Simulation summary

Calculations on CsGdS2 (R-3m) with r2SCAN+rVV10 yield a first moment of the normalized cesium partial phonon density of states of 64 cm^-1, a first moment of the normalized gadolinium partial phonon density of states of 107 cm^-1 and a first moment of the normalized sulfur partial phonon density of states of 212 cm^-1. With r2SCAN+rVV10, we obtain for In2GaAs3 (I-4m2) a first moment of the normalized indium partial phonon density of states of 125 cm^-1, a first moment of the normalized gallium partial phonon density of states of 163 cm^-1 and a first moment of the normalized arsenic partial phonon density of states of 177 cm^-1. Calculations on MgSe (R3m) with r2SCAN+rVV10 yield a first moment of the normalized magnesium partial phonon density of states of 251 cm^-1 and a first moment of the normalized selenium partial phonon density of states of 134 cm^-1. Calculations on Ca2GaVO6 (P2_1/c) with r2SCAN yield a first moment of the normalized calcium partial phonon density of states of 207 cm^-1, a first moment of the normalized gallium partial phonon density of states of 227 cm^-1, a first moment of the normalized vanadium partial phonon density of states of 312 cm^-1 and a first moment of the normalized oxygen partial phonon density of states of 419 cm^-1.